HSE06 gives orthorhombic Cu2CdSiTe2S2 (No. 42) a computed least direct gap of 1.30 eV, a computed band gap with spin-orbit coupling of 1.15 eV, a density of 5.15 g/cm³ and an energy above competing phases of 73 meV/atom.

r2SCAN gives LuAsO4 (I41/amd) a lattice thermal conductivity along a at 300 K by the Boltzmann equation in r2SCAN of 9.76 W/(m K), a lattice thermal conductivity along b at 300 K by the Boltzmann equation in r2SCAN of 9.76 W/(m K), a lattice thermal conductivity along c at 300 K by the Boltzmann equation in r2SCAN of 12.43 W/(m K), a free path beyond which half of the heat is carried at 300 K by the Boltzmann equation in r2SCAN of 50.6 nm, a mean lattice thermal conductivity with one isotope of each element at 300 K by the Boltzmann equation in r2SCAN of 10.66 W/(m K) and a share of the heat-carrying phonons' scattering that is by four-phonon collisions at 300 K by the Boltzmann equation in r2SCAN of 4.0 %.

r2SCAN gives Ba_Sr in orthorhombic LiSrBi (No. 62) (1 in every 8 substituted) a lattice constant a of 8.255 Å, a lattice constant b of 4.937 Å, a lattice constant c of 8.688 Å, a mean distance from the doped site to its 16 nearest neighbours of 3.796 Å and a change in volume per atom of 1.607 %.

r²SCAN+rVV10 predicts that the (0001) surface plane of hexagonal Zr2Se (No. 194) has a surface energy of 1.5 J/m2.

r2SCAN gives cubic TiPtZn2 (No. 216) a colour CIELAB (L*) of 76, a colour CIELAB (a*) of 3, a colour CIELAB (b*) of 7 and a colour CIELAB (C*) of 8.

PBEsol predicts that tetragonal Lu2InGa2N5 (No. 107) has a volume of 12 Å³/atom.

the Boltzmann equation for a metal (on r²SCAN's electron-phonon coupling, with PBEsol's spin-orbit correction) gives CsTi3Bi5 (P6/mmm) (spin-orbit: if heavy) a phonon-limited resistivity at 300 K in r2SCAN, with any correction for spin-orbit coupling of 44.23 μΩ cm, a phonon-limited resistivity at 300 K along the best direction of 29.58 μΩ cm, a ratio of the highest to the lowest resistivity by direction of 163.47, a mean free path of electrons at 300 K in r2SCAN, with any correction for spin-orbit coupling of 5.9 nm, a Drude lifetime of the electrons at 300 K in r2SCAN, with any correction for spin-orbit coupling of 9.4 fs and a resistivity at 300 K of a square wire 8 nm wide in r2SCAN, with any correction for spin-orbit coupling of 38.9 μΩ cm.

r²SCAN with HSE06 band edges gives Cr on Ga's site in La2GaN3 (C2/c) (in equilibrium with the phases into which the crystal would decompose) (remark: further charges may be stable) a formation energy with Fermi level in mid gap of -0.13 eV.

r²SCAN+rVV10 shifted to the HSE06 gap predicts that hexagonal LiCaBi (No. 189) has a computed onset above band gap of 0.14 eV, an onset of direct absorption at 10 per μm of 2.30 eV, a direct absorption at 589 nm of 4.3 per μm and an efficiency of an ideal solar cell 0.5 μm thick by direct absorption of 26.2 %.

MACE-MPA-0 (machine-learned potential) predicts that Ca5LaN4 (C2/m) has a formation energy of -0.9 eV/atom.

r²SCAN+rVV10 gives amorphous Ge47Te27Se26 (remark: a learned potential made the glass; this method failed its lab check; its conductivities tend to be low) a Allen-Feldman thermal conductivity (100 K) of 0.157 W/(m K), a Allen-Feldman thermal conductivity (150 K) of 0.166 W/(m K), a Allen-Feldman thermal conductivity (200 K) of 0.170 W/(m K), a Allen-Feldman thermal conductivity (250 K) of 0.171 W/(m K), a Allen-Feldman thermal conductivity (400 K) of 0.173 W/(m K) and a Allen-Feldman thermal conductivity (500 K) of 0.174 W/(m K).

PBEsol+SOC gives L12 Pt3Zn an electron phonon coupling lambda of 0.60, a three lowest branches share of lambda of 40 %, a superconducting temperature of 2.0 K, a superconducting temperature anisotropic of 2.2 K, a superconducting temperature by McMillan's formula of 2.2 K and a superconducting temperature by Allen and Dynes formula of 2.3 K.